r²SCAN+U predicts that the barium niobium vanadium oxide Ba₂NbVO₆ (I4/mmm, No. 139) has a vibrational entropy (50 K) of 14 J/(mol K), a vibrational entropy (100 K) of 55 J/(mol K), a vibrational entropy (200 K) of 143 J/(mol K), a vibrational entropy (298 K) of 217 J/(mol K), a vibrational entropy (600 K) of 371 J/(mol K) and a vibrational entropy (1000 K) of 494 J/(mol K).
r²SCAN predicts that Fe₂MnAl intermetallic (I4mm, No. 107) has a vibrational entropy (50 K) of 5.2 J/(mol K), a vibrational entropy (100 K) of 27.2 J/(mol K), a vibrational entropy (200 K) of 73.6 J/(mol K), a vibrational entropy (298 K) of 108.0 J/(mol K), a vibrational entropy (600 K) of 174.0 J/(mol K) and a vibrational entropy (1000 K) of 224.4 J/(mol K).
r²SCAN+rVV10 predicts that Pb2InI5 (I4/mcm) has a vibrational entropy (50 K) of 156.8 J/(mol K), a vibrational entropy (100 K) of 276.8 J/(mol K), a vibrational entropy (200 K) of 409.6 J/(mol K), a vibrational entropy (298 K) of 488.0 J/(mol K), a vibrational entropy (600 K) of 627.2 J/(mol K) and a vibrational entropy (1000 K) of 728.8 J/(mol K).
r²SCAN+U gives CoGaO₆Te (P4₂nm, No. 102) a vibrational entropy (50 K) of 3.6 J/(mol K), a vibrational entropy (100 K) of 21.6 J/(mol K), a vibrational entropy (200 K) of 76.5 J/(mol K), a vibrational entropy (298 K) of 130.5 J/(mol K), a vibrational entropy (600 K) of 257.4 J/(mol K) and a vibrational entropy (1000 K) of 365.4 J/(mol K).